Simulation summary

Task: estimate the DFT-PBEsol result for rhombohedral Sn4Pd2Ag (#166).
Answer: conventional cell volume (hexagonal axes) 453.2 Å³, number of atoms in the cell 21 and volume per atom 21.58 Å³

Task: estimate the DFT (r2SCAN) result for Ti19GeS36 (P-3m1).
Answer: cell volume V 1113 Å³ and number of atoms in the cell 56

Q: What does DFT-PBE give for rhombohedral VPbBaI6 (#146)?
A: The unit cell volume (hexagonal axes, 27 atoms) is 1275 Å³.

Task: estimate the DFT (LDA) result for tetragonal Si5Ge2C (#111).
Answer: conventional cell volume 137.4 Å³ and number of formula units Z 1

Q: What does DFT (r2SCAN) give for orthorhombic indium orthoniobate (#18)?
A: The cell volume V (12 atoms) is 145.8 Å³.

Q: What does SevenNet-0+D3(BJ) (machine-learned potential) give for cubic sodium tetrahydridoborate (#216)?
A: The unit cell volume (24 atoms) is 209.5 Å³.

Q: What does hybrid DFT (HSE06) give for Nb4Ru (Fmmm)?
A: The unit cell volume (Z = 4) is 338.4 Å³.

Task: estimate the r2SCAN+rVV10 result for monoclinic BiKP2Se6 (#7).
Answer: unit cell volume (20 atoms) 530.8 Å³